crystal, symmetry, functional, total spin moment M_spin with spin–orbit coupling (SOC) [μB per formula unit]
Ti3Ta4W2, P-1, DFT-r2SCAN, 1.58
WNi14Zn, P4/mmm, DFT-r2SCAN, 6.64
copper tin sulfide (Cu₃Sn₃S₈), R3̄m, DFT-r2SCAN, 1.00
protactinium iridium sulfide (Pa₂IrS₆), P2₁/c, DFT-r2SCAN, 0.79
Ca-Sc-Sn compound Ca₂Sc₃Sn₄, P2₁/c, DFT-r2SCAN, 0.93
rubidium protactinium neptunium oxide (Rb₂PaNp₃O₁₂), P1, DFT-r2SCAN, 1.86
Ta-Pd-Au compound TaPd₁₂Au₃, P4/mmm, DFT-r2SCAN, 0.76
aluminum tungsten sulfide (AlW₄S₈), F4̄3m, DFT-r2SCAN, 0.21
Y₂Ca₃Sb₃O₁₄, C2/m, DFT-r2SCAN, 1.00
Ta-Nb-Ru compound TaNb₆Ru₅, Cmmm, DFT-r2SCAN, 0.00
FeSbTe, P2/m, DFT-r2SCAN, 0.19
Ca3Y2TaN6, C2/m, DFT-r2SCAN, 0.39
cadmium plutonium oxide (Cd₃PuO₆), R3̄, DFT-r2SCAN, 1.90
thallium iron tin oxide (TlFe₂SnO₆), P1, r2SCAN+U, 0.99
La5Zn2Bi, I4/mcm, DFT-r2SCAN, 0.61
Ti-Au compound Ti₃Au₄, I4/mmm, DFT-r2SCAN, 0.60
TaV6Mo2, C2/m, DFT-r2SCAN, 1.72
Mg-Pd-Au compound MgPd₁₄Au, Amm2, DFT-r2SCAN, 3.69
La12Si5Bi, Immm, DFT-r2SCAN, 3.18
La5Ga2Bi, I4/mcm, DFT-r2SCAN, 0.87
lanthanum iridium germanide (La₄IrGe₃), Pmm2, DFT-r2SCAN, 0.72